Formula, Symmetry, Method, Result
Cu2HgIn2SeS4, Cm, PET-OMAD-S (machine-learned potential), unit cell volume 445.4 Å³; number of atoms in the cell 20; volume per atom 22.27 Å³
In3GaP2As2, Cm, DFT-PBEsol, unit cell volume 405.8 Å³; number of atoms in the cell 16
YbNi2AsP, Fmm2, MACE-MPA-0 (machine-learned potential), unit cell volume (Z = 4) 302.8 Å³
NbMn2 Laves phase, -, DFT-PBE, unit cell volume (Z = 4) 158.0 Å³
monoclinic strontium aluminate, -, TPSS, unit cell volume (Z = 4) 390.8 Å³
ThSiP4, P21, DFT-r2SCAN, unit cell volume (12 atoms) 241.4 Å³; volume per atom 20.12 Å³
spinel ZnCr2Se4, -, PBE+U, unit cell volume 1217 Å³; number of formula units Z 8
TlSe-type indium monotelluride, -, r²SCAN+rVV10, unit cell volume (Z = 8) 512.8 Å³; volume per atom 32.05 Å³
Hf3CAs, Cmcm, DFT-r2SCAN, unit cell volume (Z = 4) 330.2 Å³
In3PAsSb, P3m1, RPBE, unit cell volume (6 atoms) 192.2 Å³
Ru3HgSiGe, I4/mmm, DFT-PBEsol, unit cell volume (24 atoms) 338.4 Å³
Mn5C2, C2/c, MACE-MPA-0 (machine-learned potential), unit cell volume (Z = 4) 252.3 Å³